First-principles data

We ran r2SCAN and r2SCAN+rVV10 on NbAu₃Te₂Se₂ in Cmm2, No. 35 (remark: signs depend on the cell's orientation) and found that its linear electro-optic coefficient r42 is 2.35 pm/V, its linear electro-optic coefficient r23 is 2.08 pm/V, its linear electro-optic coefficient r13 is -1.33 pm/V, its linear electro-optic coefficient r33 is -0.97 pm/V and its linear electro-optic coefficient r51 is -0.51 pm/V.
We ran r2SCAN on TaInO₄ in Pnc2, No. 30 (remark: signs depend on the cell's orientation) and found that its linear electro-optic coefficient r33 is 6.90 pm/V, its linear electro-optic coefficient r42 is 4.58 pm/V, its linear electro-optic coefficient r13 is 2.81 pm/V, its linear electro-optic coefficient r23 is 2.53 pm/V and its linear electro-optic coefficient r51 is 1.93 pm/V.
We ran r2SCAN on Cu2Al2Se3S in C2 (remark: signs depend on the cell's orientation) and found that its linear electro-optic coefficient r22 is -0.27 pm/V.
When Sr4Al6O12S in I-43m is calculated with r2SCAN (remark: signs depend on the cell's orientation), the linear electro-optic coefficient r41 is 1.29 pm/V.